Simulation summary

DFT-HSE06 predicts that GaSnSe3 (space group Cmc21) has a computed band gap with spin-orbit coupling of 0.00 eV.

DFT-r2SCAN predicts that PdPt6Zn2 (space group C2/m) has a computed band gap with spin-orbit coupling of 0.00 eV.

DFT-HSE06 gives GaInAs$_2$ (space group P$\bar{4}$m2) a computed band gap with spin-orbit coupling of 0.59 eV. In the lab, Ga0.5In0.5As (alloy, F-43m) shows a band gap of 0.81 eV.

r²SCAN+rVV10 gives Zn$_2$Ca$_3$Sb$_4$ (space group C2/m) a computed band gap with spin-orbit coupling of 0.00 eV.

DFT-HSE06 predicts that La$_3$AsTe$_2$ (space group C2/m) has a computed band gap with spin-orbit coupling of 0.00 eV.

DFT-r2SCAN predicts that AuCuNi$_2$ (space group I$\bar{4}$m2) has a computed band gap with spin-orbit coupling of 0.00 eV.

DFT-HSE06 predicts that Na4Pa3TaN8 (space group R-3m) has a computed band gap with spin-orbit coupling of 2.34 eV.

r²SCAN+rVV10 predicts that Y$_3$CaSb$_4$ (space group P2/c) has a computed band gap with spin-orbit coupling of 0.00 eV.

DFT-r2SCAN predicts that GaAuPd$_2$ (space group P4/mmm) has a computed band gap with spin-orbit coupling of 0.00 eV.

r²SCAN+rVV10 gives CrSbS$_2$ (space group Pc) a computed band gap with spin-orbit coupling of 0.00 eV.

DFT-HSE06 gives Pd$_4$Ca$_3$Sb$_2$ (space group C2/m) a computed band gap with spin-orbit coupling of 0.00 eV.

r²SCAN+rVV10 gives SnScAuTe$_3$ (space group Cmcm) a computed band gap with spin-orbit coupling of 0.00 eV.

DFT-HSE06 gives a random alloy of Lu$_{1.8}$Sc$_{0.2}$Si$_2$O$_7$ (space group C2/m) a computed band gap with spin-orbit coupling of 6.49 eV, a computed gap bowing of -0.04 eV and a bowing with spin-orbit coupling of 0.06 eV.

DFT-r2SCAN predicts that In$_3$Au$_2$RhGd$_3$ (space group P$\bar{6}$2m) has a computed band gap with spin-orbit coupling of 0.00 eV.

DFT-r2SCAN predicts that Au$_4$Sr$_2$Ge$_3$As (space group P$\bar{4}$m2) has a computed band gap with spin-orbit coupling of 0.00 eV.

DFT-HSE06 predicts that PdRhSb (space group P4/nmm) has a computed band gap with spin-orbit coupling of 0.00 eV.

DFT-r2SCAN gives Hf4CoAuP2 (space group Pm) a computed band gap with spin-orbit coupling of 0.00 eV.

DFT-r2SCAN predicts that Bi$_2$Au$_2$Pd (space group C2/m) has a computed band gap with spin-orbit coupling of 0.00 eV.

DFT-r2SCAN gives Pt$_4$Co$_3$V$_2$ (space group C2/m) a computed band gap with spin-orbit coupling of 0.00 eV.

DFT-r2SCAN gives Pd$_4$Ni$_3$Ta$_2$ (space group C2/m) a computed band gap with spin-orbit coupling of 0.00 eV.

DFT-r2SCAN gives Ti2Fe3Sn (space group P63/mmc) a computed band gap with spin-orbit coupling of 0.00 eV.

DFT-HSE06 predicts that a random alloy of Hf$_{0.25}$Zr$_{0.75}$Se$_3$ (space group P2$_1$/m) has a computed band gap with spin-orbit coupling of 0.99 eV, a computed least direct gap of 1.36 eV and a computed gap bowing of -0.06 eV.

r²SCAN+rVV10 predicts that U$_2$AgRb$_3$Se$_6$ (space group C2/m) has a computed band gap with spin-orbit coupling of 0.09 eV.

DFT-r2SCAN predicts that SrAlCmO$_4$ (space group I4mm) has a computed band gap with spin-orbit coupling of 3.21 eV.

r²SCAN+rVV10 predicts that Bi$_4$Y$_5$S (space group I4/m) has a computed band gap with spin-orbit coupling of 0.00 eV.

DFT-r2SCAN gives Ir$_3$Mg$_3$Y$_2$La (space group Amm2) a computed band gap with spin-orbit coupling of 0.00 eV.

DFT-r2SCAN predicts that Sn$_7$La$_3$ (space group Cmmm) has a computed band gap with spin-orbit coupling of 0.00 eV.

r²SCAN+rVV10 gives Bi$_5$Pt$_2$Sr$_4$ (space group P2/m) a computed band gap with spin-orbit coupling of 0.00 eV.

DFT-HSE06 gives a random alloy of BAs$_{0.969}$N$_{0.031}$ (space group F$\bar{4}$3m) a computed band gap with spin-orbit coupling of 1.82 eV and a computed gap bowing of 3.25 eV.

r²SCAN+rVV10 gives Pu$_2$ThRb$_3$Te$_6$ (space group C2/m) a computed band gap with spin-orbit coupling of 0.00 eV.

DFT-HSE06 predicts that AuSn2P (space group R3m) has a computed band gap with spin-orbit coupling of 0.00 eV.

DFT-HSE06 gives IrRhBa$_2$N$_2$ (space group Pmmm) a computed band gap with spin-orbit coupling of 0.00 eV.